crystal  space group  functional  splitting between the spin-up and spin-down conduction band minima [eV]  splitting between the lowest and next conduction bands at the conduction band minimum [eV]  smallest separation ΔE_min to the next band for near-edge hole states [eV]  effective hole mass mh* along the direction of smallest mass [m₀]  hole effective mass in the heaviest direction [m₀]  magnitude of the exchange splitting of the valence band edge [eV]
Li₂CdGa₂O₅  C222  a calculation of effective masses (r2SCAN on HSE06's structure, without spin-orbit coupling)  0.00  2.63  0.01  3.43  15.92  0.00